DFT results

When Fe6 Mo2 P3 (space group Pmmn) is calculated with DFT-r2SCAN, the distance to the convex hull is 62 meV/atom, the cohesive energy Ec is 4.78 eV atom⁻¹, the N(EF) is 0.56 per eV per atom, the unrenormalized Sommerfeld coefficient γ0 is 14.5 mJ/(mol K²) and the theoretical density is 7.77 g/cc.
We ran r2SCAN+rVV10 on La3 P1 S2 (space group P-3m1) and found that its distance to the convex hull is 13 meV/atom, its cohesive energy Ec is 6.01 eV atom⁻¹, its N(EF) is 0.40 per eV per atom, its unrenormalized Sommerfeld coefficient γ0 is 5.64 mJ/(mol K²) and its theoretical density is 5.44 g/cc.
When Co2 Sc2 V1 (space group C2/c) is calculated with DFT-r2SCAN, the distance to the convex hull is 116 meV/atom, the cohesive energy Ec is 4.56 eV atom⁻¹, the N(EF) is 0.83 per eV per atom, the unrenormalized Sommerfeld coefficient γ0 is 9.75 mJ/(mol K²) and the theoretical density is 5.40 g/cc.
We ran DFT-r2SCAN on C6 Nb5 Ta1 (space group C2/m) and found that its distance to the convex hull is 10 meV/atom, its cohesive energy Ec is 7.80 eV atom⁻¹, its N(EF) is 0.33 per eV per atom, its unrenormalized Sommerfeld coefficient γ0 is 9.2 mJ/(mol K²), its theoretical density is 8.84 g/cc and its spin-orbit-corrected formation energy per atom is -0.646 eV atom⁻¹.